Computed values

RuCaB (#129) by r2SCAN+rVV10 -> layer strain when freed 1.0 %, layer spacing in the crystal 7.96 Å, shortest contact between layers 4.41 Å